Compound	Symmetry	System	Theory	Remark	Electron band mass [m_e]
Pt<sub>2</sub>MgK<sub>2</sub>O<sub>6</sub>	#12	-	r²SCAN	-	1.90
ilmenite-type MgGeO3	R-3	-1.5% uniaxial strain along [1-100], other dimensions held	r²SCAN	-	0.36
RaSe<sub>2</sub>	#15	-	r²SCAN+rVV10	-	0.32
C7H3F2N	P21/m	-	r²SCAN+D3(BJ)	-	2.46
ZrNa<sub>2</sub>GeS<sub>5</sub>	#36	-	r²SCAN	-	0.43
Tl5ScS4	C2/m	-	r²SCAN+rVV10	-	0.39
MnSO3·3H2O	P212121	-	r²SCAN+U+rVV10	-	1.90
C<sub>5</sub>H<sub>8</sub>N<sub>4</sub>O<sub>3</sub>	#4	-	r²SCAN+rVV10	-	3.60
Fr2Sb3	Fmmm	-	r²SCAN+rVV10	-	2.00
ordered Sn<sub>0.75</sub>Ge<sub>0.25</sub>Br<sub>2</sub>	#166	-	r²SCAN+rVV10	-	0.45
IrF<sub>3</sub>	#167	-	mBJ	doubtful	2.32
ordered Hg<sub>0.2</sub>Cd<sub>0.6</sub>Zn<sub>0.2</sub>Te	#160	-	r²SCAN	-	0.06
Na2SrCaSb2	P-4m2	4 + 4 superlattice	PBEsol	doubtful	0.62
TlY<sub>2</sub>RbSe<sub>4</sub>	#187	(11-20) plane strained biaxially by -1%	SG4	doubtful	0.62
CaLi<sub>2</sub>At<sub>4</sub>	#12	-	r²SCAN+rVV10	-	0.38
C<sub>13</sub>H<sub>8</sub>Cl<sub>2</sub>O	#15	-	r²SCAN+rVV10	-	5.90